First-principles data

DFT (PBEsol) predicts that Li2Fe4B5 (Fmmm) has a volume of the conventional unit cell (Z = 4) of 393.4 Å³.
hybrid DFT (HSE06) predicts that claudetite (diarsenic trioxide) has a volume of the conventional unit cell of 365.8 Å³ and a number of formula units Z of 4.
DFT (r2SCAN) predicts that Sr2PdZn (Amm2) has a volume of the conventional unit cell of 235.0 Å³, a number of atoms in the cell of 8 and a volume per atom of 29.38 Å³.
DFT-LDA gives rhombohedral antimony arsenide (R3m, no. 160) a volume of the conventional unit cell (hexagonal axes, Z = 3) of 148.3 Å³ and a volume per atom of 24.71 Å³.
DFT (r2SCAN) predicts that tetragonal Nb₅K₂O₉ (P4/mmm, no. 123) has a volume of the conventional unit cell of 206.7 Å³, a number of atoms in the cell of 16 and a volume per atom of 12.92 Å³.
DFT (r2SCAN) gives monoclinic CrYO₄F (C2/m, no. 12) a volume of the conventional unit cell (28 atoms) of 418.0 Å³.
DFT (PBEsol) gives CrMoB (P4/nbm) a volume of the conventional unit cell (Z = 8) of 253.7 Å³.
DFT (PBE) gives tetragonal calcium tetraboride (P4/mbm, no. 127) a volume of the conventional unit cell (20 atoms) of 209.6 Å³.
hybrid DFT (HSE06) gives orthorhombic BiPbCaBa (Pmmm, no. 47) a volume of the conventional unit cell of 139.1 Å³ and a number of atoms in the cell of 4.
rVV10 gives hexagonal GaBNP (P-6m2, no. 187) a volume of the conventional unit cell (4 atoms) of 65.51 Å³ and a volume per atom of 16.38 Å³.
EAM (force field) predicts that orthorhombic Al₂CuAgNi₂ (Amm2, no. 38) (remark: doubtful: it relaxed to a cell whose proportions differ from the given one's by over 8%) has a volume of the conventional unit cell (12 atoms) of 199.5 Å³ and a volume per atom of 16.63 Å³.
r²SCAN+U gives monoclinic ScVP₂O₈ (C2/m, no. 12) a volume of the conventional unit cell of 270.0 Å³ and a number of atoms in the cell of 24.
r²SCAN+SOC predicts that trigonal V₅Nb (P-3m1, no. 164) has a volume of the conventional unit cell of 84.41 Å³, a number of formula units Z of 1 and a volume per atom of 14.07 Å³.
DFT (PBEsol) gives V4CrMn3 (P4/mmm) a volume of the conventional unit cell of 93.15 Å³, a number of atoms in the cell of 8 and a volume per atom of 11.64 Å³.
DFT (r2SCAN) predicts that monoclinic Pt₂TaZr₃Ge₄ (Cm, no. 8) has a volume of the conventional unit cell (20 atoms) of 352.4 Å³.
r²SCAN+U gives Mg13Ni4VO18 (P4/nmm) a volume of the conventional unit cell of 670.3 Å³, a number of formula units Z of 2 and a volume per atom of 9.310 Å³.